| Crystal | Symmetry | Theory | Remark | Result |
|---|---|---|---|---|
| MgPt3 | Pm-3m | DFT-r2SCAN | - | cell volume V (Z = 1) 60.64 Å³ |
| Ti₂WSi₅Ge | #5 | DFT-PBEsol | - | conventional cell volume (Z = 2) 249.4 Å³ |
| CsGdPo2 | R-3m | r2SCAN+rVV10 | - | cell volume (hexagonal axes, 12 atoms) 504.7 Å³ |
| MoAl₃ | #71 | DFT-r2SCAN | - | volume of the unit cell (Z = 2) 119.8 Å³ |
| C₄H₆N₂S₂Ge | #59 | SevenNet-l3i5+D3(BJ) (machine-learned potential) | doubtful: it relaxed to a cell whose proportions differ from the given one's by over 8% | volume of the conventional unit cell 390.1 Å³; number of formula units Z 2 |
| B20 CoSi | #198 | B3LYP | - | cell volume V 86.48 Å³; number of atoms in the cell 8 |
| SrMg₅As₄ | #10 | r2SCAN+rVV10 | - | cell volume V 230.4 Å³; number of formula units Z 1 |
| Mg2Ni3Si | R-3m | DFT (LDA) | - | unit cell volume (hexagonal axes, 18 atoms) 225.0 Å³; volume per atom 12.50 Å³ |
| Ca5Nb3O12 | P21/c | DFT-r2SCAN | - | volume of the conventional unit cell (Z = 2) 508.4 Å³; volume per atom 12.71 Å³ |
| ThGeSe | I4/mmm | DFT-r2SCAN | - | unit cell volume (Z = 4) 291.1 Å³ |
| CeFe2Ga3 | P6/mmm | DFT-PBEsol | doubtful | volume of the unit cell 94.11 Å³; number of formula units Z 1; volume per atom 15.68 Å³ |
| Ti₆PdSb | #200 | DFT-PBEsol | - | cell volume V (Z = 1) 130.4 Å³ |
| DyPtBi | #216 | DFT-PBE | not the ground state | volume of the unit cell 311.6 Å³; number of atoms in the cell 12; volume per atom 25.97 Å³ |
| NiGaSnSiO6 | R3 | DFT-r2SCAN | - | cell volume (hexagonal axes) 297.0 Å³; number of formula units Z 3; volume per atom 9.900 Å³ |
| Ti₄AlInN₂ | #187 | DFT (LDA) | - | cell volume 104.7 Å³; number of atoms in the cell 8 |
| YbNiIn₅ | #123 | MACE-MPA-0 (machine-learned potential) | - | unit cell volume (Z = 1) 162.9 Å³ |
| ScCuOTe | #129 | DFT-r2SCAN | - | cell volume (8 atoms) 135.0 Å³; volume per atom 16.88 Å³ |
| Zn3SnO2N2 | Pm | DFT-r2SCAN | - | conventional cell volume 102.1 Å³; number of formula units Z 1 |
| WN2 | P-6m2 | DFT-r2SCAN | - | volume of the conventional unit cell (3 atoms) 28.56 Å³ |
| Ta₄MnSi | #124 | DFT-r2SCAN | - | volume of the unit cell (Z = 2) 194.8 Å³ |
| RbTl₂F₃ | #123 | DFT-r2SCAN | - | unit-cell volume 114.7 Å³; number of atoms in the cell 6 |
| Bi₂OSeCl₂ | #8 | MACE-MPA-0+D3(BJ) (machine-learned potential) | - | unit-cell volume 296.5 Å³; number of formula units Z 2 |
| FePt₃ | #194 | DFT-PBEsol | - | unit cell volume 114.9 Å³; number of formula units Z 2; volume per atom 14.36 Å³ |
| CdSc₂Ni | #123 | DFT-r2SCAN | - | cell volume (4 atoms) 75.02 Å³ |
| CsSnClI2 | Pmmm | DFT-PBEsol | - | unit cell volume (Z = 1) 203.6 Å³ |
| Nb₅Te₂S₂ | #12 | PET-OMat-S (machine-learned potential) | - | volume of the conventional unit cell (Z = 2) 350.5 Å³ |
| Li3Sc2HfS6 | C2/m | DFT-r2SCAN | - | unit cell volume 424.3 Å³; number of atoms in the cell 24; volume per atom 17.68 Å³ |
| Sc3Sb2S | P-3m1 | r2SCAN+rVV10 | - | conventional cell volume 134.5 Å³; number of formula units Z 1 |
| ScInGa₂O₆ | #8 | revPBE | - | conventional cell volume (Z = 2) 252.9 Å³ |
| Sn₇C | #38 | HISS | - | cell volume 466.4 Å³; number of atoms in the cell 16 |
| Sr₂YZrO₆ | #14 | DFT-r2SCAN | - | unit cell volume 296.0 Å³; number of formula units Z 2 |
| MgNb2C | Cm | DFT-PBEsol | doubtful: it relaxed to a cell whose proportions differ from the given one's by over 8% | cell volume V 125.8 Å³; number of atoms in the cell 8 |